Simulation summary

Compound, Symmetry, Method, Result
SrRu2Si2, "I4/mmm, tetragonal", DFT-HSE06, volume of the conventional unit cell (Z = 2) 182.7 Å³
LaPtCu4, "F-43m, cubic", DFT-PBEsol, volume of the conventional unit cell 357.8 Å³; number of formula units Z 4
body-centered cubic Ag, -, DFT (LDA), volume of the conventional unit cell (2 atoms) 32.17 Å³
Sc4TiN5, "I4/mmm, tetragonal", DFT-r2SCAN, volume of the conventional unit cell 218.9 Å³; number of formula units Z 2; volume per atom 10.94 Å³
U2Ru3Ga, "R-3m, rhombohedral", DFT-r2SCAN, volume of the conventional unit cell (hexagonal axes) 308.5 Å³; number of formula units Z 3
V3WO8, Cmmm, DFT-r2SCAN, volume of the conventional unit cell 248.4 Å³; number of atoms in the cell 24
Sr7HfN6, "Pbcn, orthorhombic", DFT-r2SCAN, volume of the conventional unit cell 1126 Å³; number of atoms in the cell 56
Cd3Zn5S5Se3, "P3m1, trigonal", PET-OMat-S+D3(BJ) (machine-learned potential), volume of the conventional unit cell (16 atoms) 364.1 Å³
Mn2GeTaSe6, R-3, r2SCAN+rVV10, "volume of the conventional unit cell (hexagonal axes, Z = 6) 1366 Å³"
Rh7Zn, "Fm-3m, cubic", N12, volume of the conventional unit cell (32 atoms) 436.1 Å³
Be2C, "Fm-3m, cubic", HSE06+D3, volume of the conventional unit cell 77.04 Å³; number of formula units Z 4
LiNiInF6, "P-31c, trigonal", PBE+U, volume of the conventional unit cell 213.1 Å³; number of atoms in the cell 18